Computed values

| Crystal | Space group | Method | ⟨q_Bader⟩(Cs) [e] | ⟨q_Bader⟩(Mn) [e] | ⟨q_Bader⟩(Sn) [e] | ⟨q_Bader⟩(O) [e] |
|---|---|---|---|---|---|---|
| rhombohedral Sn3MnCs2O8 | #160 | r²SCAN+U | 0.87 | 1.51 | 2.49 | -1.34 |